Calculated properties

r²SCAN+U gives triclinic V4O7F5 in P1 a hole effective mass along [1−10] of 5.8 mₑ. r²SCAN+rVV10 gives PtSn3O5 in P21/c an enthalpy of formation of -1.65 eV per atom. WC predicts that HfAuCu4 in F-43m (at 8 GPa) (remark: without LO-TO splitting) has a highest-frequency Γ mode without LO–TO splitting of 393 1/cm. r²SCAN + spin-orbit coupling predicts that Na2InCrO4 in P2/m has a μ_orb of Cr (spins ∥ b) of -0.024 Bohr magnetons. DFT-HSE06 predicts that an orthorhombic MgSiO3 perovskite(010) slab (top layer MgO, then O, from the bulk band edges) has a surface ionization energy of 6.47 eV. r²SCAN + spin-orbit coupling predicts that CB electrons in tetragonal MgHg3Se4 in I-42m (remark: The undoped crystal's own electrons and holes change the coefficient by 10 μV/K or more up to 10¹⁸ per cm³ at 600 K and up to 10¹⁸ at 900 K, and the second set's often at heavier doping and lower temperature too. Those values hang on the gap, and on giving electrons and holes the same relaxation time. r2SCAN usually makes a gap too narrow. HSE06 gives these bands a gap of 0.69 eV) has an absolute Seebeck coefficient S(T = 300 K) at doping level N = 1e+18 cm⁻³ of -126 μV K⁻¹ and an absolute Seebeck coefficient S(T = 300 K) at doping level N = 1e+19 cm⁻³ of -45 μV K⁻¹. DFT-r2SCAN gives Sr3Ag4Zn2 in C2/m a visible light transmittance of a 10 nm film of 40 %, a hyperbolic bandwidth of 0.00 eV and a mean imaginary part of the interband dielectric function from 800 to 2500 nm of 25. r²SCAN+rVV10 gives cubic Cs2PaCl6 in Fm-3m a closest Pa–Cl contact distance of 2.64 angstrom and a closest Cs–Cl contact distance of 3.73 angstrom. BEEF-vdW gives hexagonal ScAl2 in P63/mmc a density of states N(E) averaged over approximately E_F ± 0.4 eV of 0.608 states/eV per atom. r²SCAN+rVV10 with HSE06 band edges gives Pm-3m ZrIr3(110) on P213 RuSi(110) (remark: this method failed a lab check: a barrier's change between two metals on one substrate) an n-type barrier height of 0.42 eV and a p-type barrier height of 0.28 eV. r²SCAN with HSE06 band edges gives TaPt3 deposited on Si(111) (remark: this method failed its lab check) an n-type barrier height of 0.67 eV and a p-type barrier height of 0.45 eV. r²SCAN+D3(BJ) gives a 2D sheet of monoclinic Bi5SbS2Te7 in Cm (1 monolayer) a cleaving energy of 0.30 J m-2. DFT-HSE06 gives K3LiPb3O8 in R-3m a calculated minimum direct band gap of 2.45 eV, a calculated E_g (with SOC) of 2.35 eV and a calculated direct gap E_g,dir with spin-orbit coupling included of 2.45 eV. r²SCAN with HSE06 band edges gives substitutional C on the O site (CO) in hexagonal Sc2(SeO3)3 in P63/m (12i Wyckoff site with reduced coordinates (0.17, 0.75, 0.58)) (remark: further charges may be stable) a zero-phonon energy for hole capture at a centre of charge 0 of 2.86 eV, a relaxation energy E_rel (hole capture, initial charge 0) of 1.72 eV, an emission peak energy for radiative hole capture in charge state 0 of 1.14 eV and an emission bandwidth at 300 K for hole capture by a center of charge 0 of 0.78 eV. DFT-r2SCAN predicts that hexagonal TiTaNi6 in P-6m2 has an ε_2^inter(0.5 eV) of 14, an ε_2^inter(0.75 eV) of 24, an ε_2^inter(1 eV) of 24, an ε_2^inter(1.25 eV) of 40, an ε_2^inter(1.5 eV) of 46 and an ε_2^inter(2 eV) of 41. r²SCAN+U shifted to the HSE06 gap gives orthorhombic BiCrTaO6 in Cmm2 an index of refraction along a at a wavelength of 589 nm of 2.30, a refractive index for 589 nm light polarised parallel to the b-axis of 2.37 and a real part of the refractive index for E ∥ c at 589 nm of 2.22. r²SCAN with HSE06 band edges gives P on Al's site in α-Al2O3 in R-3c (in the growth that favours it most) (remark: further charges may be stable) a ΔE_f(q = +2) with the Fermi energy at the VBM of -4.39 eV, a ΔE_f(q = 0) with the Fermi energy at the VBM of 5.10 eV, a ΔE_f(q = -1) with the Fermi energy at the VBM of 11.16 eV, a ΔE_f(q = -2) with the Fermi energy at the VBM of 17.57 eV, a ΔE_f(q = -3) with the Fermi energy at the VBM of 24.99 eV and a ΔE_f(q = -4) with the Fermi energy at the VBM of 32.33 eV. DFT-r2SCAN predicts that trigonal CaZn2N2 in P-3m1 has an average on-site harmonic force constant for calcium of 134 N/m, an average on-site harmonic force constant for zinc of 143 N/m and an average on-site harmonic force constant for nitrogen of 163 N/m. r²SCAN with HSE06 band edges predicts that substitutional N on the Se site (NSe) in monoclinic Ca5SeS4 in C2/m (at the defect's most favorable μ limit) has a midgap formation energy of 1.35 eV. DFT-r2SCAN predicts that LaIr4In6 in I-42m has an enthalpy of formation of -0.40 eV per atom. r²SCAN+U predicts that cubic VMoF6 in Fm-3m has a density of states effective mass for electrons of 2.2 mₑ, an electron effective density of states (Nc) at 300 K of 8.3e+19 cm^-3, a gap to the next-higher conduction band in the same spin channel of 1.62 eV, a separation between E_c↑ and E_c↓ of 1.36 eV, a m_h* of 13 mₑ and a density of states effective mass of holes of 13 mₑ. r²SCAN+rVV10 predicts that triclinic C16H24N6O8 in P-1 has a volume of 8.3 Å3/atom. r²SCAN + spin-orbit coupling predicts that CuIn2PS2 in I-4m2 (remark: The undoped crystal's own electrons and holes change the coefficient by 10 μV/K or more up to 10¹⁸ per cm³ at 300 K, up to 10¹⁹ at 600 K and up to 10²⁰ at 900 K, and the second set's often at heavier doping and lower temperature too. Those values, of which some even have their sign reversed, hang on the gap, and on giving electrons and holes the same relaxation time. r2SCAN usually makes a gap too narrow. HSE06 gives these bands a gap of 0.97 eV) has an intrinsic S_aa(300 K) of -276 μV K⁻¹, an intrinsic S_aa(600 K) of -138 μV K⁻¹, an intrinsic S_aa(900 K) of -99 μV K⁻¹, a thermoelectric power of the undoped crystal parallel to the c axis at 600 K of -169 μV K⁻¹ and a thermoelectric power of the undoped crystal parallel to the c axis at 900 K of -138 μV K⁻¹. DFT-PBEsol gives ScAg4Al in F-43m (remark: doubtful) a density of states N(E) averaged over approximately E_F ± 0.2 eV of 0.233 states/eV per atom. DFT-r2SCAN gives tetragonal Ba2Pd7ZnP3 in I-4m2 a bare intraband plasma frequency ħω_p of 3.45 eV, a smallest principal value of unscreened ħω_p of 1.76 eV, a lowest plasmon frequency of 12.18 eV, a solar absorptance of an opaque sample of 45 %, a visible light transmittance of a 10 nm film of 33 % and a hyperbolic bandwidth of 0.00 eV. DFT-r2SCAN gives orthorhombic Mo2Ir3B5 in Imm2 a volume of 10.6 Å3/atom. r²SCAN+rVV10 gives RbKAu4P2 in I-4m2 a hull distance of 58 meV/atom, a crystal binding energy relative to isolated atoms of 3.37 eV per atom, a D_calc of 6.70 g/cm³ and an E_form (SOC) of -0.352 eV per atom. DFT-r2SCAN predicts that monoclinic TiAg9 in C2/m has a closest Ag–Ag contact distance of 2.86 angstrom and a closest Ti–Ag contact distance of 2.87 angstrom. r²SCAN+rVV10 predicts that a tetragonal LiGa2AsSe2(001) slab in I-4m2 (remark: may be polar) has a surface energy σ of 1.16 J m-2. rSCAN predicts that cubic NbIr2 in Fd-3m (remark: doubtful: it includes the strain energy of another functional's geometry) has an enthalpy of formation of -0.25 eV per atom. r²SCAN+rVV10 predicts that orthorhombic Ca2MgSbAs in Cmc21 has an average phonon frequency of the Ca atoms of 161 1/cm, an average phonon frequency of the Mg atoms of 238 1/cm, an average phonon frequency of the Sb atoms of 107 1/cm and an average phonon frequency of the As atoms of 136 1/cm. r²SCAN+U gives sillenite-type Bi12VO20 a Bi 6s partial density of states at the Fermi level per eV per Bi atom of 0.019, a Bi 6p partial density of states at the Fermi level per eV per Bi atom of 0.33, a V 3d partial density of states at the Fermi level per eV per V atom of 1.09 and an O 2p partial density of states at the Fermi level per eV per O atom of 0.054.